r2SCAN predicts that As₂IrKMn (I-4m2) has a total spin moment of 0.00 μB/formula unit.
HSE06 predicts that Ba₄Co₂Cu₄O₄S₃Se (Amm2) (remark: another spin order may be lower) has a total spin moment of 6.00 μB/formula unit.
r2SCAN gives Ba₂Bi₃Pa (Fddd) (remark: the magnetic order is undecided) a total spin moment of 0.00 μB/formula unit.
r2SCAN+rVV10 predicts that CuScTe₂ (C2/m) has a total spin moment of 0.00 μB/formula unit.